[r²SCAN] Mn₄FeGe₃(0001) surface (P3̄1m): surface energy = 1.3 J/m²
[AM05] Cs₂BaSrF₆ (Fm3̄m): mean electronic relative permittivity = 2.221, long-wavelength refractive index (mean over directions) = 1.490, birefringence (extraordinary less ordinary index) = 0.000
[r2SCAN+rVV10] Cs₂CaMgSb₂ (P4̄m2): energy above hull = 7 meV/atom, cohesive energy = 2.75 eV/atom, density = 4.07 g/cm³, formation energy with spin-orbit coupling = -0.888 eV/atom
[HSE06] CsBaFe₃F₁₂ (C2/c): theoretical band gap = 4.7 eV
[r²SCAN] KNaCu₂Se₂ (P3̄m1): electron density of states mass = 0.15 m_e, effective density of conduction states at 300 K = 1.4e+18 per cm³, distance to the next conduction band = 0.89 eV, hole mass = 0.49 m_e, hole density of states mass = 1.4 m_e, effective density of valence states at 300 K = 4.1e+19 per cm³
[r2SCAN+SOC] ordered Mg₀.₂₅Cd₀.₇₅S (P4̄3m), electrons as charge carriers: Seebeck coefficient at 600 K (doping 1e+18 per cm³) = -381 μV/K, Seebeck coefficient at 600 K (doping 1e+19 per cm³) = -194 μV/K, Seebeck coefficient at 600 K (doping 1e+20 per cm³) = -63 μV/K
[r²SCAN] Sr₂Cu₂CoO₂S₂(107) surface (I4/mmm): surface energy = 0.8 J/m²
[optPBE-vdW] BaAgSbSe3 (P21/m), (010) surface, 12.7 Å film: theoretical band gap = 1.2 eV
[MACE-MPA-0+D3(BJ) (machine-learned potential)] ordered ZnS₀.₈Te₀.₂ (R3m): lowest optical phonon at the zone centre (negative if imaginary) = 34.09 cm⁻¹
[SevenNet-l3i5 (machine-learned potential)] LaPrCu₂O₆ (R32), (1,1) superlattice: formation energy = -2.0 eV per atom
[r2SCAN with HSE06's shift] amorphous Si39Ge26Te35 (remark: a learned potential made the glass): refractive index at 1550 nm = 4.084
[r²SCAN] V₉S₈ (P1): electron density of states mass = 7.9 m_e, effective density of conduction states at 300 K = 5.5e+20 per cm³, distance to the next conduction band of its spin = 0.01 eV, hole mass = 2.7 m_e, hole density of states mass = 3.8 m_e, effective density of valence states at 300 K = 1.8e+20 per cm³
[r2SCAN+rVV10] K₂BiScSe₄ (P2/m): electron effective mass = 0.96 electron masses
[MACE-MPA-0 (machine-learned potential)] Ba₂In₂P₂O (I4/mmm): bulk modulus = 53 GPa
[HSE06] Sr₃CeTh₂N₆ (C2/m): theoretical least direct gap = 1.96 eV, theoretical band gap with spin-orbit coupling = 1.69 eV, theoretical least direct gap with spin-orbit coupling = 1.69 eV
[r2SCAN+rVV10] Fe(C₄H₄N₈)(SCN)₂·2H₂O (P1̄): formation energy = 0.0 eV per atom